First-principles data

PbTi4S8 in R-3m; r²SCAN; energy above hull (E_hull) 9 meV per atom; cohesion energy 4.90 eV per atom; total density of states (TDOS) at EF 0.48 per eV per atom; bare Sommerfeld coefficient 14.7 mJ/(mol K²); density 3.75 g/cc; energy of formation including the spin-orbit interaction -1.400 eV per atom
Ga4SnBi in F-43m; r²SCAN; energy above hull (E_hull) 250 meV per atom; cohesion energy 2.58 eV per atom; total density of states (TDOS) at EF 0.45 per eV per atom; bare Sommerfeld coefficient 6.30 mJ/(mol K²); density 7.63 g/cc; energy of formation including the spin-orbit interaction 0.246 eV per atom
CaMg₂Rh₃O₈ in R3m, #160; r²SCAN; energy above hull (E_hull) 61 meV per atom; cohesion energy 5.01 eV per atom; total density of states (TDOS) at EF 0.09 per eV per atom; bare Sommerfeld coefficient 2.9 mJ/(mol K²); density 5.35 g/cc
Ba2Pd3AgSb4 in P-4m2; r²SCAN+rVV10; energy above hull (E_hull) 10 meV per atom; cohesion energy 4.02 eV per atom; total density of states (TDOS) at EF 0.43 per eV per atom; bare Sommerfeld coefficient 10.1 mJ/(mol K²); density 8.00 g/cc; energy of formation including the spin-orbit interaction -0.805 eV per atom
FeRh5 in Cmmm; r²SCAN; energy above hull (E_hull) 24 meV per atom; cohesion energy 5.37 eV per atom; total density of states (TDOS) at EF 1.04 per eV per atom; bare Sommerfeld coefficient 14.76 mJ/(mol K²); density 11.66 g/cc
Ta₂NiS₅ in Cmcm, #63; r²SCAN+rVV10; energy above hull (E_hull) 1 meV per atom; cohesion energy 5.69 eV per atom; total density of states (TDOS) at EF 0.10 per eV per atom; bare Sommerfeld coefficient 1.92 mJ/(mol K²); density 6.12 g/cc; energy of formation including the spin-orbit interaction -1.061 eV per atom
Ca3Au2Zn3 in Cmcm; r²SCAN; energy above hull (E_hull) 27 meV per atom; cohesion energy 2.74 eV per atom; total density of states (TDOS) at EF 0.56 per eV per atom; bare Sommerfeld coefficient 10.48 mJ/(mol K²); density 6.57 g/cc; energy of formation including the spin-orbit interaction -0.566 eV per atom
Y₂Mn₃RuGe₄ in P4̄m2, #115; r²SCAN; energy above hull (E_hull) 0.0 meV per atom; cohesion energy 4.61 eV per atom; total density of states (TDOS) at EF 0.31 per eV per atom; bare Sommerfeld coefficient 7.2 mJ/(mol K²); density 6.88 g/cc